formula; symmetry; method; remark; result
NiRh₅Zn₂B₂; P4/mbm, No. 127; r2SCAN; -; calculated band gap 0.0 eV
Sr₂PtSnO₆; P2₁/c, No. 14; r2SCAN; -; "highest phonon frequency 731 cm-1; mean phonon frequency 312 cm-1; Debye temperature of the mean phonon frequency 599 K; widest phonon gap 96 cm-1; zero point energy 58.1 meV/atom; isochoric specific heat at 298 K 0.344 J/(g K)"
Bi2MnScO6; P21/c; r2SCAN; -; "largest atomic moment 3.25 μB; magnetisation 0.00 T; lead of parallel spins over the best other order -2 meV per magnetic atom"
KLi2BiS4; I-42m; AK13; -; mean electron effective mass 1.32 m_e
Ta₂NiTeSe₄; Cmcm, No. 63; r2SCAN+rVV10; -; "interband ε2 (0.5 eV) 18; interband ε2 (0.75 eV) 11; interband ε2 (1 eV) 10; interband ε2 (1.25 eV) 11; interband ε2 (1.5 eV) 17; interband ε2 (2 eV) 8.4"
RuP₂O₇; P1̄, No. 2; r2SCAN; -; "energy above hull 0.0 meV/atom; cohesive energy 5.23 eV/atom; density 3.63 g/cm³"
IrSnSe; P21/c; SOGGA11; doubtful: it includes the strain energy of another functional's geometry; formation energy -0.5 eV/atom
RbLiPbI4; P21/m; r2SCAN+rVV10; -; "field gradient Vzz (Rb) -2.40 ×10²¹ V/m²; field gradient's asymmetry (Rb) 0.31; quadrupole coupling size (Rb) 7.76 MHz; highest NQR line (Rb) 3.94 MHz; field gradient Vzz (Li) -0.014 ×10²¹ V/m²; field gradient's asymmetry (Li) 0.78"